First-principles data

When Al2PSb (space group P3m1) (at 4 GPa) is calculated with DFT (r2SCAN), the calculated smallest direct gap is 0.834 eV. When YZn3Co2 (space group Cmmm) is calculated with hybrid DFT (HSE06) (remark: doubtful: the run may have ended in a false, metastable or unconverged electronic or spin state), the lowest optical phonon at the zone centre (negative if imaginary) is -387.2 cm⁻¹.